1. Ba3AgAu2 in Cmmm: r²SCAN real relative permittivity (n² − k²) at 633 nm 0.24, imaginary part of the dielectric function at 633 nm 6.0